Simulation summary

[r2SCAN meta-GGA] RuZn2 (I41/amd): ΔE_hull = 62 meV per atom, atomisation energy per atom = 3.17 eV per atom, D(EF) = 0.36 per eV per atom, bare Sommerfeld coefficient = 2.52 mJ/(mol K²), D_calc = 9.39 g/cm³
[r2SCAN meta-GGA] CaLa2PdO6 (P21/c): constant-volume heat capacity at 50 K = 36 J/(mol K), constant-volume heat capacity at 100 K = 91 J/(mol K), constant-volume heat capacity at 200 K = 166 J/(mol K), constant-volume heat capacity at 298 K = 202 J/(mol K), constant-volume heat capacity at 600 K = 235 J/(mol K), constant-volume heat capacity at 1000 K = 244 J/(mol K)
[PBEsol+DMFT] In2SeMoO8 (Cmmm): Sommerfeld coefficient γ = 1.42 mJ/(mol K²)
[r2SCAN meta-GGA] ordered Ta7W0.5Mo0.5 (P4/mmm): ΔE_hull = 24 meV per atom, atomisation energy per atom = 7.84 eV per atom, D(EF) = 1.13 per eV per atom, bare Sommerfeld coefficient = 21.20 mJ/(mol K²), D_calc = 16.49 g/cm³, formation energy with SOC = -0.029 eV per atom
[r2SCAN, harmonic, at constant volume] LiCu2Ga4 (P4/mmm): isochoric heat capacity at 298 K from r2SCAN harmonic lattice dynamics = 163.1 J/(mol K)
[r2SCAN+rVV10] Y3PtTe (P21/m): ΔE_hull = 83 meV per atom, atomisation energy per atom = 5.48 eV per atom, D(EF) = 0.65 per eV per atom, bare Sommerfeld coefficient = 7.65 mJ/(mol K²), D_calc = 7.16 g/cm³, formation energy with SOC = -1.143 eV per atom
[r2SCAN meta-GGA] Mn3Ni20P6 (Fm-3m): phonon entropy at 50 K = 58 J/(mol K), phonon entropy at 100 K = 232 J/(mol K), phonon entropy at 200 K = 560 J/(mol K), phonon entropy at 298 K = 803 J/(mol K), phonon entropy at 600 K = 1276 J/(mol K), phonon entropy at 1000 K = 1638 J/(mol K)
[r2SCAN meta-GGA] Zr3Ir2Zn (P4/mmm): ΔE_hull = 92 meV per atom, atomisation energy per atom = 6.16 eV per atom, D(EF) = 0.63 per eV per atom, bare Sommerfeld coefficient = 8.88 mJ/(mol K²), D_calc = 11.14 g/cm³, formation energy with SOC = -0.692 eV per atom
[r2SCAN meta-GGA] La2MgPdO6 (P21/c): constant-volume heat capacity at 50 K = 31 J/(mol K), constant-volume heat capacity at 100 K = 84 J/(mol K), constant-volume heat capacity at 200 K = 160 J/(mol K), constant-volume heat capacity at 298 K = 198 J/(mol K), constant-volume heat capacity at 600 K = 234 J/(mol K), constant-volume heat capacity at 1000 K = 244 J/(mol K)
[PBEsol+DMFT] Ni3P2 (P-4m2), +1% [100] uniaxial strain: Sommerfeld coefficient γ = 9.530 mJ/(mol K²)
[PBEsol+DMFT] Zr2PtPdGa2 (Amm2): Sommerfeld coefficient γ = 8.118 mJ/(mol K²)
[PBEsol+DMFT] VC (P-6m2): Sommerfeld coefficient γ = 7.372 mJ/(mol K²); vs lab value: VC (Fm-3m): Sommerfeld coefficient 3.14 mJ/(mol K²) (nearly stoichiometric composition)